Experimentally, Ga2Se3 (Cc) has a band gap of 1.98 eV (β, 300 K, electrical). Within HSE06, monoclinic gallium(III) selenide is found to have a computed minimum direct band gap of 2.120 eV. Within HSE06, MgAgAlSe3 (Cm) (-3% uniaxial strain along [010]) is found to have a V/N of 25.0 A^3/atom. Within r2SCAN, Co4GaAl3 (Pmmm) is found to have an Al 3p electron count per atom (filled states) of 2.3 and a centre of gravity of the occupied Al 3p states with respect to the Fermi energy of -4.55 eV. Ga6Ba5O14 (Cmc2_1, no. 36) was studied in r2SCAN, where its static dielectric constant ε_0 equals 10.2. BiSr3As (Pmmn, no. 59) was studied in r²SCAN+rVV10, where its conduction-band effective mass equals 0.53 m0. Within r²SCAN+D3(BJ), the neutral Sb_S defect (next to 2 Sb and 1 Y) in YK2SbS4 (P2/m, no. 10) (32-atom cell, from the pure elements) is found to have a formation energy E_f of 3.14 eV. Within r²SCAN with HSE06 band edges, the P_B defect in Sr3BO3P (P6_3/mmc, no. 194) (remark: further charges may be stable) is found to have a no-phonon line energy for electron trapping by the defect in charge state +1 of 2.65 eV, a structural relaxation energy after a defect of charge +1 captures an electron of 0.46 eV, a mean phonon energy E_ph for capture of an electron by the +1 charge state of 72 meV, a photoluminescence peak energy for radiative recombination of a conduction-band electron with the defect in charge state +1 of 2.19 eV and a full width at half maximum of the emission band at 300 K for electron capture at charge +1 of 0.46 eV. Within r2SCAN, Ga7Cu5Ca (Imm2, no. 44) is found to have an average partial charge on calcium by Bader partitioning of 1.32 e, an average partial charge on copper by Bader partitioning of -0.23 e and an average partial charge on gallium by Bader partitioning of -0.02 e.